Calculated properties

r²SCAN run on Ca2Co2Si2C [C2/m] finished: 44 component of the elastic stiffness tensor in Voigt notation = 60.6 GPa, 55 component of the elastic stiffness tensor in Voigt notation = 61.7 GPa, 66 component of the elastic stiffness tensor in Voigt notation = 82.0 GPa, 15 component of the elastic stiffness tensor in Voigt notation = -19.7 GPa, 25 component of the elastic stiffness tensor in Voigt notation = 0.8 GPa, 35 component of the elastic stiffness tensor in Voigt notation = 9.3 GPa
r²SCAN+U run on InV3O8 [P1] finished: 45 component of the elastic stiffness tensor in Voigt notation = -0.7 GPa, 46 component of the elastic stiffness tensor in Voigt notation = 0.2 GPa, 56 component of the elastic stiffness tensor in Voigt notation = -0.4 GPa
r²SCAN+U run on BaFeBP2O9 [P-1] finished: 44 component of the elastic stiffness tensor in Voigt notation = 62.8 GPa, 55 component of the elastic stiffness tensor in Voigt notation = 53.6 GPa, 66 component of the elastic stiffness tensor in Voigt notation = 52.2 GPa, 14 component of the elastic stiffness tensor in Voigt notation = -8.6 GPa, 15 component of the elastic stiffness tensor in Voigt notation = -4.7 GPa, 16 component of the elastic stiffness tensor in Voigt notation = -3.4 GPa
r²SCAN run on SrCaAg2 [Pmma] finished: 11 component of the elastic stiffness tensor in Voigt notation = 54.8 GPa, 12 component of the elastic stiffness tensor in Voigt notation = 27.9 GPa, 13 component of the elastic stiffness tensor in Voigt notation = 28.4 GPa, 22 component of the elastic stiffness tensor in Voigt notation = 43.0 GPa, 23 component of the elastic stiffness tensor in Voigt notation = 24.1 GPa, 33 component of the elastic stiffness tensor in Voigt notation = 45.9 GPa
r²SCAN run on La2MgNi4Si3 [P-4m2] finished: 11 component of the elastic stiffness tensor in Voigt notation = 196 GPa, 12 component of the elastic stiffness tensor in Voigt notation = 53.3 GPa, 13 component of the elastic stiffness tensor in Voigt notation = 95.2 GPa, 33 component of the elastic stiffness tensor in Voigt notation = 156 GPa, 44 component of the elastic stiffness tensor in Voigt notation = 53.3 GPa, 66 component of the elastic stiffness tensor in Voigt notation = 30.1 GPa
r²SCAN run on Ba2SmReO6 [Fm-3m] finished: 11 component of the elastic stiffness tensor in Voigt notation = 262 GPa, 12 component of the elastic stiffness tensor in Voigt notation = 95.7 GPa, 44 component of the elastic stiffness tensor in Voigt notation = 50.0 GPa
r²SCAN+rVV10 run on RbPd2Te3 [R-3m] finished: 11 component of the elastic stiffness tensor in Voigt notation = 62.0 GPa, 12 component of the elastic stiffness tensor in Voigt notation = 24.0 GPa, 13 component of the elastic stiffness tensor in Voigt notation = 15.9 GPa, 33 component of the elastic stiffness tensor in Voigt notation = 25.4 GPa, 44 component of the elastic stiffness tensor in Voigt notation = 9.5 GPa, 14 component of the elastic stiffness tensor in Voigt notation = -1.9 GPa
r²SCAN run on V12RuSi3 [Pmmm] finished: 11 component of the elastic stiffness tensor in Voigt notation = 351 GPa, 12 component of the elastic stiffness tensor in Voigt notation = 142 GPa, 13 component of the elastic stiffness tensor in Voigt notation = 151 GPa, 22 component of the elastic stiffness tensor in Voigt notation = 365 GPa, 23 component of the elastic stiffness tensor in Voigt notation = 135 GPa, 33 component of the elastic stiffness tensor in Voigt notation = 360 GPa
r²SCAN+rVV10 run on anti-Ruddlesden–Popper Ca4Bi2O finished: 11 component of the elastic stiffness tensor in Voigt notation = 106 GPa, 12 component of the elastic stiffness tensor in Voigt notation = 25.5 GPa, 13 component of the elastic stiffness tensor in Voigt notation = 27.0 GPa, 33 component of the elastic stiffness tensor in Voigt notation = 91.6 GPa, 44 component of the elastic stiffness tensor in Voigt notation = 28.4 GPa, 66 component of the elastic stiffness tensor in Voigt notation = 45.6 GPa
r²SCAN+rVV10 run on C20H18I4N4O2 [P-1] finished: 24 component of the elastic stiffness tensor in Voigt notation = 0.3 GPa, 25 component of the elastic stiffness tensor in Voigt notation = 1.9 GPa, 26 component of the elastic stiffness tensor in Voigt notation = 1.3 GPa, 34 component of the elastic stiffness tensor in Voigt notation = 6.1 GPa, 35 component of the elastic stiffness tensor in Voigt notation = 4.8 GPa, 36 component of the elastic stiffness tensor in Voigt notation = 0.8 GPa
r²SCAN run on Nd4PdO7 [P-1] finished: 44 component of the elastic stiffness tensor in Voigt notation = 60.4 GPa, 55 component of the elastic stiffness tensor in Voigt notation = 77.0 GPa, 66 component of the elastic stiffness tensor in Voigt notation = 58.6 GPa, 14 component of the elastic stiffness tensor in Voigt notation = -1.8 GPa, 15 component of the elastic stiffness tensor in Voigt notation = 15.3 GPa, 16 component of the elastic stiffness tensor in Voigt notation = 5.4 GPa
r²SCAN run on SRO [Cmcm] finished: 44 component of the elastic stiffness tensor in Voigt notation = 89.8 GPa, 55 component of the elastic stiffness tensor in Voigt notation = 78.7 GPa, 66 component of the elastic stiffness tensor in Voigt notation = 94.2 GPa